C24H20BNa (I-42m); r2SCAN meta-GGA; NLO coefficient d_powder 0.22 pm/V; largest second-harmonic generation d coefficient for all-parallel polarisations 0.30 pm/V; Miller coefficient 0.038 pm/V
Ag2SiO3 (P212121); r2SCAN meta-GGA; NLO coefficient d_powder 0.21 pm/V; largest second-harmonic generation d coefficient for all-parallel polarisations 0.29 pm/V; Miller coefficient 0.006 pm/V
TaTeO5 (P1); r2SCAN meta-GGA; NLO coefficient d_powder 12.1 pm/V; largest second-harmonic generation d coefficient for all-parallel polarisations 22.8 pm/V; Miller coefficient 0.170 pm/V
Zn2P2S7 (C2); r2SCAN meta-GGA; NLO coefficient d_powder 16.1 pm/V; largest second-harmonic generation d coefficient for all-parallel polarisations 24.4 pm/V; Miller coefficient 0.201 pm/V
DyNiBi (F-43m); r2SCAN meta-GGA; NLO coefficient d_powder 698 pm/V; largest second-harmonic generation d coefficient for all-parallel polarisations 954 pm/V; RI 4.449; Miller coefficient 0.105 pm/V
Lu5Y3O12 (I212121); r2SCAN meta-GGA; NLO coefficient d_powder 0.12 pm/V; largest second-harmonic generation d coefficient for all-parallel polarisations 0.17 pm/V; Miller coefficient 0.006 pm/V
BaCu2SiS4 (I222); r2SCAN meta-GGA; NLO coefficient d_powder 9.35 pm/V; largest second-harmonic generation d coefficient for all-parallel polarisations 12.8 pm/V; Miller coefficient 0.099 pm/V
ScSnTaO6 (P42nm); r2SCAN meta-GGA; NLO coefficient d_powder 1.69 pm/V; largest second-harmonic generation d coefficient for all-parallel polarisations 2.12 pm/V; Miller coefficient 0.038 pm/V
Sr4Sn4O11 (P1); r2SCAN meta-GGA; NLO coefficient d_powder 45.9 pm/V; largest second-harmonic generation d coefficient for all-parallel polarisations 89.8 pm/V; Miller coefficient 0.686 pm/V
Ag2ZnGeS4 (Pmn21); r2SCAN meta-GGA; NLO coefficient d_powder 12.7 pm/V; largest second-harmonic generation d coefficient for all-parallel polarisations 28.6 pm/V; Miller coefficient 0.084 pm/V